GeSi3 (P-4m2), (110) surface / r²SCAN / surface energy σ 1.56 J/m2
Sc2Ta (C2/m) / r²SCAN / ρλ along the worst axis 33.8 ×10⁻¹⁶ Ω m²